DFT results

| Formula | Symmetry | Method | Cell volume per atom [Å³/atom] |
|---|---|---|---|
| ordered LiMg0.5Cd0.5Bi | P-4m2, No. 115 | DFT (PBEsol) | 25.9 |